MgTiN2 (R-3m), N vacancy by DD-RSH-CAM (remark: further charges may be stable; By its imaginary polar vibration the perfect crystal would distort at 0 K, and these numbers are for the undistorted form) => triple donor level (3+/2+) above Ev 0.88 eV, triple donor level (3+/2+) below Ec 0.53 eV